Crystal; Symmetry; Case; Functional; Result
Ga₂Se₅; I4/m; conduction electrons; r2SCAN with spin–orbit coupling; "highest power factor normalised by the relaxation time at 300 K 22 ×10¹⁰ W/(m K² s); highest power factor normalised by the relaxation time at 600 K 52 ×10¹⁰ W/(m K² s); highest power factor normalised by the relaxation time at 900 K 75 ×10¹⁰ W/(m K² s)"
CuPaSn2S5; Cmc21; -; r2SCAN+rVV10; "electric field gradient Vzz at Cu -3.09 ×10²¹ V/m²; electric field gradient asymmetry η at the copper nucleus 0.74; absolute value of the nuclear quadrupole coupling constant of copper 16.4 MHz; maximum copper nuclear quadrupole resonance (NQR) frequency 8.92 MHz"
rhombohedral SmSI(0001)/cubic AlP(110) interface; -; -; r2SCAN+rVV10; "ideal work of separation 0.21 J m-2; smallest cross-interface atomic separation 3.77 Å; interface dipole potential step ΔV -0.30 eV"
NiS₆F₂; C2/m; F-site O, 1 in 8; r2SCAN+rVV10; "lattice parameter a 7.779 Å; unit-cell edge length b 11.18 Å; c-axis length 4.049 Å; ⟨dNN⟩ at the dopant site 1.688 Å; ΔV_atom/V_atom -0.315 %"
PdNiGe₂; Pmc2₁; -; DFT-r2SCAN; "optical dielectric constant (real part, 633 nm) 1.5; imaginary relative permittivity (2nk) at 633 nm 24"
BaYAgSe3; P21/m; (10-1) surface, ending in Ba over Se, from the bulk band edges; DFT-HSE06; surface ionization energy 3.19 eV
Au₂CoSc₈; C2/m; -; DFT-r2SCAN; DOS(EF) 0.49 per eV per atom
Al₄Pt₂Co; R-3m; -; DFT-r2SCAN; "volume dependence of the magnetic moment, ∂ln m/∂ln V 7.17; hydrostatic bulk modulus 157 GPa"
PtNd₂BaO₅; P4/mbm; -; DFT-r2SCAN; "n(O 2p) per atom summed over filled states 5.0; occupied O 2p band centre relative to the VBM -3.00 eV"
AlAg₂SrS₄; I222; -; DFT-r2SCAN; "stiffness coefficient c44 20.6 GPa; stiffness coefficient c55 19.0 GPa; stiffness coefficient c66 24.6 GPa"
C₁₀H₁₁FeN₄O₃S; P-1; -; r2SCAN+rVV10; "energy above hull (E_hull) 310 meV atom⁻¹; E_coh per atom 4.78 eV/atom; mass density 1.73 g/cm3"
ScCe₃K₄S₈; R-3m; -; r2SCAN+rVV10; "energy above hull (E_hull) 25 meV atom⁻¹; E_coh per atom 4.94 eV/atom; mass density 3.42 g/cm3"
TaZn₂N₃; Cmc2₁; O interstitial; r2SCAN, against HSE06's band edges; "donor transition level below the conduction band minimum 2.67 eV; acceptor energy level EA measured from the top of the valence band 2.14 eV; depth ΔE of the deepest defect level from the closer of Ec and Ev 1.35 eV"
cubic NaCl(100)/trigonal Ba₃MgNb₂O₉(01-11); -; -; r2SCAN+rVV10 with HSE06 band edges; "valence band offset (NaCl relative to Ba₃MgNb₂O₉) 0.00875 eV; conduction band offset (NaCl relative to Ba₃MgNb₂O₉) 2.44 eV"
SnCaBa₂Se₄; P2/m; -; r2SCAN+rVV10; atomic volume 31.2 Å³/atom
Au₄MgSc₂Ca; R-3m; -; DFT-r2SCAN; "modulus of rigidity (G) 31.0 GPa; Young's modulus of elasticity 81.5 GPa; lateral contraction ratio ν 0.31; mass density 9.84 g/cm3; hydrostatic bulk modulus 66.1 GPa; universal elastic anisotropy (AU) 1.3"